DFT results

Ba1 O6 Te1 Zr1 [P-31c] (at 600 K) was studied in r²SCAN, where its frequency at which the normalised accumulated lattice thermal conductivity reaches 50% equals 59 cm⁻¹ and its frequency at which the normalised accumulated lattice thermal conductivity reaches 90% equals 253 cm⁻¹.

Within r²SCAN, Ca1 Mg5 Pt2 [Immm] is found to have a formation energy per atom of -0.60 eV atom⁻¹.

Fe4 Si3 Ti1 [P4/mmm] was studied in r2SCAN shifted to the HSE06 gap, where its calculated absorption threshold measured from the band-gap energy equals 0.01 eV, its threshold energy for direct absorption of 10 per micrometer equals 1.28 eV, its optical absorption coefficient for vertical transitions at a wavelength of 589 nm equals 33 per μm and its ideal PCE at 0.5 μm absorber thickness (direct transitions only) equals 33.0 %.

ZrTi2Rh2In3 [Amm2] was studied in r²SCAN, where its CIELAB lightness L* equals 78, its CIE 1976 a* coordinate equals 1, its CIE b* equals 1 and its CIELAB chroma equals 2.